Calculated properties

We ran r2SCAN with HSE06 band edges on a N substitutional on Ge (N_Ge) in Al6Ge5 (#167) (site 12c at 0 0 0.14) (remark: further charges may be stable) and found that its zero phonon line (hole capture at charge 0) is 0.44 eV, its relaxation energy (hole capture at charge 0) is 0.07 eV, its emission peak if radiative (hole capture at charge 0) is 0.38 eV and its emission width at 300 K (hole capture at charge 0) is 0.14 eV. We ran r2SCAN+rVV10 with HSE06 band edges on Rb vacancy in Rb2(OH)Br (P21/m) (site 2e at 0.21 0.25 0.38) (remark: further charges may be stable) and found that its zero phonon line (electron capture at charge 0) is 3.09 eV, its relaxation energy (electron capture at charge 0) is 1.12 eV, its mean phonon energy (electron capture at charge 0) is 48 meV, its lower bound on the Huang Rhys factor (electron capture at charge 0) is 23.5, its classical barrier to nonradiative capture (electron capture at charge 0) is 0.87 eV and its emission peak if radiative (electron capture at charge 0) is 1.97 eV. When a Sb substitutional on Ge (Sb_Ge) in Hf3GeO8 (#215) is calculated with r2SCAN with HSE06 band edges, the zero phonon line (hole capture at charge -1) is 4.08 eV, the relaxation energy (hole capture at charge -1) is 1.13 eV, the mean phonon energy (hole capture at charge -1) is 71 meV, the lower bound on the Huang Rhys factor (hole capture at charge -1) is 15.8 and the emission peak if radiative (hole capture at charge -1) is 2.94 eV. We ran r2SCAN with HSE06 band edges on a Mg substitutional on Al (Mg_Al) in Al11O15N (#1) (site 1a at 0.53 0.0 0.48) and found that its zero phonon line (electron capture at charge 0) is 4.14 eV, its relaxation energy (electron capture at charge 0) is 1.42 eV, its mean phonon energy (electron capture at charge 0) is 81 meV, its lower bound on the Huang Rhys factor (electron capture at charge 0) is 17.6, its classical barrier to nonradiative capture (electron capture at charge 0) is 1.30 eV and its emission peak if radiative (electron capture at charge 0) is 2.72 eV. When the Hf self-interstitial (Hf_i) in HfSnO4 (#65) is calculated with r2SCAN with HSE06 band edges (remark: further charges may be stable), the zero phonon line (hole capture at charge +2) is 2.54 eV and the mean phonon energy (hole capture at charge +2) is 65 meV. When Se on Ge's site in Mg2GeSe4 (Pnma) is calculated with r2SCAN with HSE06 band edges (remark: further charges may be stable), the zero phonon line (hole capture at charge -1) is 1.69 eV, the relaxation energy (hole capture at charge -1) is 0.87 eV, the mean phonon energy (hole capture at charge -1) is 13 meV, the lower bound on the Huang Rhys factor (hole capture at charge -1) is 67.6, the classical barrier to nonradiative capture (hole capture at charge -1) is 0.19 eV and the emission peak if radiative (hole capture at charge -1) is 0.82 eV. When P on the In site (P_In) in CuAu-type In0.5Ga0.5P is calculated with DD-RSH-CAM, the zero phonon line (hole capture at charge +1) is 1.07 eV, the relaxation energy (hole capture at charge +1) is 0.32 eV, the mean phonon energy (hole capture at charge +1) is 33 meV, the lower bound on the Huang Rhys factor (hole capture at charge +1) is 9.7, the classical barrier to nonradiative capture (hole capture at charge +1) is 0.45 eV and the emission peak if radiative (hole capture at charge +1) is 0.75 eV. We ran DD-RSH-CAM on a Mo substitutional on Li (Mo_Li) in LiNbO3-type LiTaO3 and found that its zero phonon line (electron capture at charge +4) is 3.46 eV, its relaxation energy (electron capture at charge +4) is 1.23 eV, its mean phonon energy (electron capture at charge +4) is 85 meV, its lower bound on the Huang Rhys factor (electron capture at charge +4) is 14.6, its classical barrier to nonradiative capture (electron capture at charge +4) is 1.01 eV and its emission peak if radiative (electron capture at charge +4) is 2.23 eV.